Sr2Bi2O5 (space group #62), with r2SCAN cell and atomic positions
functional: CAM-B3LYP
theoretical least direct gap: 6.07 eV

La2RuFeSi4 (space group #38)
functional: HSE06
theoretical band gap: 0.0 eV

Au2NbAl (space group #123)
functional: r2SCAN
nearest neighbours (Au–Al): 2.71 Å
nearest neighbours (Au–Nb): 2.92 Å

Tl2PtTe3O12 (space group R-3m)
functional: r2SCAN
nearest neighbours (Te–O): 1.89 Å
nearest neighbours (Pt–O): 2.00 Å
nearest neighbours (Tl–O): 2.91 Å

Ba2MgSbO6 (space group #225), Mn on the Sb site, 1 of 4 replaced
functional: r2SCAN
spin polarisation near the Fermi level: -67.58 %
net spin moment of the cell: 1.998 μB
largest spin moment on one atom: 2.088 μB

Rb2AuAsS4 (space group #11)
functional: r2SCAN+rVV10 shifted to the HSE06 gap
refractive index at long wavelengths: 2.17
electronic permittivity: 4.69
refractive index at 589 nm: 2.35
birefringence at long wavelengths: 0.185
birefringence at 589 nm: 0.424
onset of direct absorption at 1 per μm: 2.16 eV

MgAl2SnO6 (space group #164)
functional: RPA@r2SCAN
formation energy: -2.7 eV/atom

MgCdZnO3 (space group #44)
functional: PBEsol
hole mass (harmonic mean over directions): 0.547 m_e
shear modulus (Hill average): 30.59 GPa
Young's modulus (Hill average): 84.68 GPa
Poisson's ratio (Hill average): 0.384
longitudinal speed of sound in a polycrystal: 5.552 km/s

CaNiBi2 (space group #129)
functional: r2SCAN+rVV10
unscreened plasma energy of free electrons: 5.32 eV
least unscreened plasma energy over polarisations: 1.93 eV
lowest plasmon: 14.02 eV
plasmonic quality −ε1/ε2 at 633 nm: 0.91
sunlight absorbed by an opaque piece: 34 %
daylight through a 10 nm film: 45 %

Zr6Co7Al16 (space group #225), (110) surface plane, outermost layer Zr2Co3Al8, subsurface 2 Al and, on the other side, outermost layer 2 Al, subsurface 2 Zr
functional: r2SCAN
mean surface energy: 2.01 J/m²
mean tensile surface stress averaged over directions: 2.0 N/m

Y4NiZn3 (space group #123)
functional: r2SCAN
shear modulus: 35.5 GPa
Young's modulus: 91.1 GPa
Poisson ratio: 0.28
density: 5.84 g/cm³
hydrostatic bulk modulus: 69.9 GPa
universal anisotropy index: 0.14

ordered Sn0.5Si0.5Te (space group #6)
functional: r2SCAN+rVV10
lattice thermal conductivity along a at 300 K by the Boltzmann equation in r2SCAN: 2.12 W/(m K)
lattice thermal conductivity along b at 300 K by the Boltzmann equation in r2SCAN: 2.99 W/(m K)
lattice thermal conductivity along c at 300 K by the Boltzmann equation in r2SCAN: 1.93 W/(m K)
free path beyond which half of the heat is carried at 300 K by the Boltzmann equation in r2SCAN: 10.0 nm
mean lattice thermal conductivity with one isotope of each element at 300 K by the Boltzmann equation in r2SCAN: 2.38 W/(m K)
share of the heat-carrying phonons' scattering that is by four-phonon collisions at 300 K by the Boltzmann equation in r2SCAN: 11.2 %

AgMgGaTe3 (space group #20), temperature: 300, grain: 20
functional: Boltzmann equation in r2SCAN
mean lattice thermal conductivity at 300 K by the Boltzmann equation in r2SCAN: 1.90 W/(m K)
lattice thermal conductivity in its worst direction at 300 K by the Boltzmann equation in r2SCAN: 1.62 W/(m K)
ratio of the best direction's lattice thermal conductivity to the worst's at 300 K by the Boltzmann equation in r2SCAN: 1.34
mean width of the phonons, as a share of their frequency, at 300 K by the Boltzmann equation in r2SCAN: 2.22 %
share of the lattice thermal conductivity that is tunnelling between modes at 300 K by the Boltzmann equation in r2SCAN: 4.79 %
mean lattice thermal conductivity in r2SCAN at 300 K in grains of 20 nm: 0.655 W/(m K)

Ti2NiIr (space group #69)
functional: r2SCAN
states at Fermi level with spin-orbit coupling: 0.92 per eV per atom
cohesive energy with spin-orbit coupling: 5.72 eV/atom

CaGa2 (space group P6/mmm)
functional: PBEsol
lattice constant a: 4.322 Å
lattice constant c: 3.966 Å
density: 4.648 g/cm³
mean distance to the nearest neighbour: 2.726 Å
observed: a = 4.314, c = 4.314 Å (AlB2 type)

C14H11CdClN4S (space group #2)
functional: r2SCAN+rVV10
elastic constant (C11): 15.9 GPa
elastic constant (C12): 12.5 GPa
elastic constant (C13): 15.7 GPa
elastic constant (C22): 23.4 GPa
elastic constant (C23): 11.6 GPa
elastic constant (C33): 23.4 GPa